Task: estimate the HSE result for a pair made of zirconium-site magnesium and a fluorine interstitial in monoclinic zirconium oxide (remark: Mg_Zr–F_i can rearrange into a lower defect).
Answer: magnetic moment (q = -3) 0 μ_B

Q: What does HSE give for a pair made of a selenium substitutional and a hydrogen interstitial in diamond cubic elemental silicon?
A: The magnetic moment (q = +1) is 0 μ_B and the magnetic moment (q = 0) is 1 μ_B.